Calculated properties

cubic V7Ge in Pm-3; r2SCAN+rVV10; N(E) within ~0.2 eV of EF: 0.862 states/eV per atom
CoNi3Ge4 in Pm; r²SCAN; Co 3d PDOS at EF (states/eV/Co atom): 0.65; Ni 3d PDOS at EF (states/eV/Ni atom): 0.31; Ge 4s PDOS at EF (states/eV/Ge atom): 0.043; Ge 4p PDOS at EF (states/eV/Ge atom): 0.15